CrNb2O6 (space group Cmmm) by r2SCAN+U → cell volume V 240.3 Å³, number of formula units Z 2
beta-SnTe by DFT (PBE) → cell volume V 261.6 Å³, number of formula units Z 4